Computed values

Q: What does HSE give for TiRuCN (Pmm2, orthorhombic)?
A: The D(E) averaged from about 0.2 eV below to about 0.2 eV above E_F is 0.334 states/eV per atom and the mean carrier speed at the Fermi energy is 3.085 10⁵ m/s.

Task: estimate the rVV10 result for Sc₂B (P3̄m1, trigonal) (on the lattice of Sc2C).
Answer: lowest zone-center optical phonon frequency (negative if imaginary) 169.4 cm⁻¹